Computed values

With r²SCAN, we obtain for orthorhombic Li4Pt3Bi3 (Imm2) (wavelength: 633, thickness: 10) a CIELAB yellow-blue coordinate b* of 33, a C* (CIE L*C*h) of 34, a solar absorptance α_s (flat surface) of 35 %, a daylight transmittance at a film thickness of 10 nm of 60 %, a hyperbolic bandwidth of 0.00 eV and a polarization-dependent reflectance difference (633 nm) of 4 points.
With GGA-PBEsol, we obtain for half-Heusler MgPdSb (F-43m) (wavelength: 633, thickness: 10) a CIELAB yellow-blue coordinate b* of -28, a C* (CIE L*C*h) of 29, a solar absorptance α_s (flat surface) of 39 %, a light transmittance τ_v for a 10-nm-thick layer of 72 % and a hyperbolic bandwidth of 0.00 eV.
With GGA-PBEsol, we obtain for tetragonal PbAc2Th2O6 (I4/mmm) (wavelength: 633, thickness: 200) a CIELAB yellow-blue coordinate b* of -17, a C* (CIE L*C*h) of 17, a solar absorptance α_s (flat surface) of 64 %, a daylight transmittance at a film thickness of 200 nm of 52 %, a hyperbolic bandwidth of 1.17 eV and a polarization-dependent reflectance difference (633 nm) of 22 points.
With GGA-PBEsol, we obtain for tetragonal CaPd2Ge2 (I4/mmm) (wavelength: 633, thickness: 10) a CIELAB yellow-blue coordinate b* of 13, a C* (CIE L*C*h) of 15, a solar absorptance α_s (flat surface) of 39 %, a daylight transmittance at a film thickness of 10 nm of 49 %, a hyperbolic bandwidth of 0.00 eV and a polarization-dependent reflectance difference (633 nm) of 19 points.